Simulation summary

r2SCAN meta-GGA predicts that intermetallic BaRh2Sn in P63/mmc, no. 194 has a resistivity–mean free path product along the worst axis of 87.7 ×10⁻¹⁶ Ω m².
r2SCAN meta-GGA gives PaAuGe (protactinium gold germanide) in Pnma, no. 62 a theoretical energy gap of 0.00 eV.